Cs₃GdHg₃O₆ (space group R3̄m) by PBE => cell volume (hexagonal axes, Z = 3) 1182 Å³
monoclinic lanthanum tantalate (space group P2₁/c) by r2SCAN => unit cell volume (24 atoms) 327.8 Å³
Ba₂Ag₄Sn₃As (space group P4̄m2) by r2SCAN => unit cell volume 261.6 Å³, number of atoms in the cell 10
Pd₃Hf (space group Pm3̄m) by r2SCAN => cell volume V 62.98 Å³, number of atoms in the cell 4
Ti₃Ni₂Al (space group P4/mmm) by r2SCAN => conventional cell volume 85.80 Å³, number of atoms in the cell 6
TiPt₆Pd (space group P4/mmm) by EAM (force field) => cell volume (8 atoms) 121.6 Å³
GeSnO2 (space group P21/m) by rev-vdW-DF2 => unit-cell volume 131.1 Å³, number of formula units Z 2
Ti₅Si (space group R32) by r2SCAN => volume of the conventional unit cell (hexagonal axes, 18 atoms) 291.0 Å³